First-principles data

Calculations on C22H34N2Ni2O20 (P-1) with r2SCAN+rVV10 yield a principal component of the electric field gradient at the nitrogen site of -2.99 ×10²¹ V/m², a η_Q(N) of 0.89, a N quadrupolar coupling magnitude of 1.48 MHz and a highest ν_NQR(N) of 1.44 MHz.
With DFT-r2SCAN, we obtain for Sc5Si2S2 (Cmce) a principal component of the electric field gradient at the silicon site of 2.65 ×10²¹ V/m², a η_Q(Si) of 0.14, a principal component of the electric field gradient at the sulfur site of 1.09 ×10²¹ V/m², a η_Q(S) of 0.12, a S quadrupolar coupling magnitude of 1.83 MHz and a highest ν_NQR(S) of 0.918 MHz.
With DFT-r2SCAN, we obtain for CaPd8Al4 (I4/mmm) a principal component of the electric field gradient at the calcium site of 0.72 ×10²¹ V/m², a η_Q(Ca) of 0.00, a Ca quadrupolar coupling magnitude of 0.706 MHz, a highest ν_NQR(Ca) of 0.151 MHz, a principal component of the electric field gradient at the aluminum site of 1.90 ×10²¹ V/m² and a η_Q(Al) of 0.13.
Calculations on Mg2Al3Si2 (C2/m) with DFT-r2SCAN yield a principal component of the electric field gradient at the magnesium site of -0.57 ×10²¹ V/m², a η_Q(Mg) of 0.23, a Mg quadrupolar coupling magnitude of 2.73 MHz, a highest ν_NQR(Mg) of 0.809 MHz, a principal component of the electric field gradient at the silicon site of 0.82 ×10²¹ V/m² and a η_Q(Si) of 0.23.